First-principles data

crystal, space group, theory, remark, result
BCo₂FeO₆, Pnma, r2SCAN+U, -, volume of the unit cell 365.2 Å³; number of formula units Z 4
wurtzite zinc sulfide, -, PET-OMAD-S (machine-learned potential), -, volume of the unit cell (4 atoms) 76.91 Å³
ordered LaZnSi₀.₂₅Ge₀.₇₅, C2, r²SCAN, -, volume of the unit cell (24 atoms) 550.0 Å³
CoNiPdPt, Pmmm, PET-OMat-S (machine-learned potential), -, volume of the unit cell 53.20 Å³; number of atoms in the cell 4
HfTi3O8, Cmmm, SevenNet-l3i5 (machine-learned potential), -, volume of the unit cell 268.6 Å³; number of formula units Z 2
Ag₅Sr, P6/mmm, PBEsol, -, volume of the unit cell 125.1 Å³; number of atoms in the cell 6
CrCsTe₂, R3m, SCAN, -, "volume of the unit cell (hexagonal axes, Z = 3) 389.7 Å³"
Rb2Ag2HfS4, C222, r²SCAN, -, volume of the unit cell 497.2 Å³; number of atoms in the cell 18
Pb2Ge7Si3, P3m1, vdW-DF3-opt2, -, volume of the unit cell (12 atoms) 300.9 Å³
BiCs₂N₂Sb, Cm, LDA, doubtful: it relaxed to a cell whose proportions differ from the given one's by over 8%, volume of the unit cell 390.6 Å³; number of atoms in the cell 12
Hg₃Se₅TeZn₃, P3m1, PBEsol, -, volume of the unit cell (Z = 1) 316.5 Å³; volume per atom 26.37 Å³
CoSiTi, P-62m, PET-OMat-S (machine-learned potential), -, volume of the unit cell 116.7 Å³; number of formula units Z 3
Ca6AgAl2, Immm, r²SCAN, -, volume of the unit cell (Z = 4) 1164 Å³
Al₂C₄Ti₅V, P3m1, HSE06, -, volume of the unit cell (12 atoms) 145.8 Å³
Zr8Co2NiPd, P422, PET-OMat-S (machine-learned potential), -, volume of the unit cell 227.0 Å³; number of atoms in the cell 12
α-tin selenide, Pnma, RPBE, -, volume of the unit cell 250.5 Å³; number of formula units Z 4